[r2SCAN+U] Ba8V7O22 [C2/m]: magnetic moment = 0.19 μ_B/atom
[r2SCAN+rVV10] Tl3Bi3NpSe8 [#166]: hole eff. mass (ab plane) = 0.40 m_e, hole effective mass along c = 0.67 m_e
[r2SCAN+rVV10] In2Se [#141]: mean net atomic charge of In from Bader analysis = 0.46 e, mean net atomic charge of Se from Bader analysis = -0.92 e
[r2SCAN] Pt3Zn [#139]: 5d orbital population per Pt atom (occupied states) = 9.1, Pt 5d-band center vs. EF (occupied states) = -3.39 eV, 3d orbital population per Zn atom (occupied states) = 10, Zn 3d-band center vs. EF (occupied states) = -7.21 eV
[r2SCAN shifted to the HSE06 gap] Na3AlF6 [P21/c]: energy at which direct absorption first reaches 1 per micrometre = 9.63 eV, calculated absorption onset energy minus bandgap = 0.27 eV, energy at which direct absorption first reaches 10 per micrometre = 9.98 eV, linear absorption coefficient (direct transitions, 589 nm) = 0.00 per μm, limiting efficiency of a 0.5-micrometre-thick solar cell based on the direct absorption spectrum = 0.0 %
[r2SCAN+rVV10] SrPa2Se6 [P-31m]: energy above the convex hull = 25 meV/atom, E_coh = 5.21 eV atom⁻¹, ρ = 5.89 g/cm^3, formation enthalpy with spin-orbit coupling = -1.687 eV atom⁻¹
[r2SCAN+rVV10] Tl3Nd2DyS6 [#12] (remark: 4f levels left out): energy above the convex hull = 3 meV/atom, ρ = 6.45 g/cm^3, formation enthalpy with spin-orbit coupling = -1.662 eV atom⁻¹
[r2SCAN] Ti11Se4 [#12]: one-dimensional rms displacement of Ti atoms at 298 K = 0.073 Å, one-dimensional rms displacement of Se atoms at 298 K = 0.066 Å
[PBEsol] Ga3AlN3P [#160], under biaxial strain of -0.5% in the (0001) plane: cell volume per atom = 13.0 Å³/atom
[r2SCAN] SrAs2O6 [#193], temperature: 300 K: upper cut-off frequency enclosing 50% of the integrated spectral thermal conductivity κ(ω) = 87 cm-1, upper cut-off frequency enclosing 90% of the integrated spectral thermal conductivity κ(ω) = 318 cm-1
[r2SCAN+rVV10] melt-quenched amorphous Si-C (40 at.% C, balance Si, 2.266 g/cc) (remark: a learned potential made the glass; this method failed its lab check; its conductivities tend to be low): Allen-Feldman thermal conductivity at 600 K = 0.927 W/mK
[r2SCAN+rVV10] BaGa2Te4 [#97]: formation energy from the elements = -0.93 eV atom⁻¹
[r2SCAN] Sr2RhPd4Sn3 [#115]: ρ × λ (worst axis) = 23.5 ×10⁻¹⁶ Ω m²
[r2SCAN] SrMgPtGe2 [I-4m2]: N(EF) including spin-orbit coupling = 0.29 per eV per atom
[r2SCAN+rVV10] Tl3Cr2O8 [#166]: energy above the convex hull = 28 meV/atom, E_coh = 4.40 eV atom⁻¹, ρ = 7.07 g/cm^3, formation enthalpy with spin-orbit coupling = -1.481 eV atom⁻¹
[r2SCAN] MgTiRh [#129]: minimum Ti–Rh interatomic distance = 2.59 Å, minimum Mg–Rh interatomic distance = 2.76 Å
[r2SCAN+U+rVV10] KIn2TiCl6 [#2]: cell volume per atom = 28.4 Å³/atom
[r2SCAN+U] Mg2ZnNpO6 [R3]: Np-site μ_spin magnitude (incl. SOC) = 0.99 μ_B, net spin moment with SOC = 0.95 μB per formula unit
[r2SCAN+rVV10] ML antimonene/As(01-12) interface: rigid work of separation = 0.342 J/m^2, interlayer distance = 3.308 Å, contact work function = 4.550 eV, sheet-induced vacuum level shift = -0.307 eV
[r2SCAN] CsMo3S3 [P63/m]: mean net atomic charge of Cs from Bader analysis = 0.84 e, mean net atomic charge of Mo from Bader analysis = 0.77 e, mean net atomic charge of S from Bader analysis = -1.05 e
[HSE06 + spin-orbit coupling] beta-BaZr(PO4)2, p-type carriers (remark: The holes are so heavy that they may hop rather than move in bands, which the calculation assumes): maximum PF/τ at 300 K = 18 ×10¹⁰ W/(m K² s), maximum PF/τ at 600 K = 22 ×10¹⁰ W/(m K² s), maximum PF/τ at 900 K = 25 ×10¹⁰ W/(m K² s)
[PBEsol] Zn2Fe3Ge [#166]: formation energy from the elements = 0.05 eV atom⁻¹
[r2SCAN+rVV10 shifted to the HSE06 gap] C10H26Cl2N6NiO8 [P-1]: long-wavelength refractive index = 1.66, ε∞ = 2.76, real refractive index (589 nm) = 1.69, long-wavelength birefringence = 0.266, double refraction for 589 nm light = 0.295, Abbe no. = 35
[r2SCAN+rVV10] RbOsH2Br8 [#2]: calculated minimum direct band gap = 0.87 eV, bandgap calculated with spin–orbit coupling (SOC) = 0.70 eV